Simulation summary

Pd3Ni (I4/mmm) by HSE06 (remark: doubtful: the run may have ended in a false, metastable or unconverged electronic or spin state) -> total spin moment per formula unit 1.95 μB
Zr3Ba8Sb4O24 (I4/mmm, #139) by r2SCAN -> total spin moment per formula unit 0.00 μB
manganese ditelluride (MnTe2) (P63/mmc, #194) by rev-vdW-DF2 (remark: another spin order may be lower) -> total spin moment per formula unit 2.55 μB
Na3SrEu2Sb3 (Amm2) by r2SCAN+rVV10 -> total spin moment per formula unit 14.00 μB
Ni4GeSi (P21/m, #11) by r2SCAN -> total spin moment per formula unit 0.00 μB
D023 hafnium trialuminide (I4/mmm, #139) by PBEsol -> total spin moment per formula unit 0.00 μB
V2Ti7B6C5 (Cmmm, #65) by r2SCAN -> total spin moment per formula unit 0.00 μB
Ga4ZnAs4S (Imm2, #44) by r2SCAN -> total spin moment per formula unit 0.00 μB
FeTaO4 (C2/m) by r2SCAN (remark: other calculations of this phase find no net moment) -> total spin moment per formula unit 5.00 μB
layered LiCrO2 (R-3m) by r2SCAN+U -> total spin moment per formula unit 0.00 μB
Li12Pt9Al26Si (P-3m1) by BEEF-vdW -> total spin moment per formula unit 0.00 μB
MnLiF3 (P6322, #182) by HSE06 (remark: not the ground state) -> total spin moment per formula unit 5.0 μB
Sc2TiFeIr4B2 (P4/mbm) by r2SCAN (remark: the magnetic order is undecided) -> total spin moment per formula unit 0.00 μB
Na2ScMnSe4 (P2/m) by r2SCAN -> total spin moment per formula unit 4.0 μB
OsSb2Se (P21/c) by PBEsol -> total spin moment per formula unit 0.00 μB
KAsH2 (P21/m) by r2SCAN -> total spin moment per formula unit 0.00 μB